Computed values

Q: What does PBEsol on HSE06 bands + SOC give for electron carriers in chalcopyrite CuBS2?
A: The m*_cond ∥ a at T = 300 K is 0.36 m_0 and the transport effective mass in the c direction at 300 K is 0.64 m_0.